r²SCAN with HSE06 band edges predicts that interstitial B (B$_\text{i}$) in alpha-Si$_3$N$_4$ (No. 159) (remark: further charges may be stable) has a number of unpaired spins in charge state +3 of 0.00, a number of unpaired spins in charge state +2 of 1, a number of unpaired spins in charge state +1 of 0.00, a number of unpaired spins in charge state 0 of 1, a number of unpaired spins in charge state -1 of 0.00 and a number of unpaired spins in charge state -2 of 1. r²SCAN with HSE06 band edges gives P on Ge's site in chalcopyrite ZnGeP2 (I-42d) a number of unpaired spins in charge state +1 of 0.00, a number of unpaired spins in charge state 0 of 1 and a number of unpaired spins in charge state -1 of 0.00.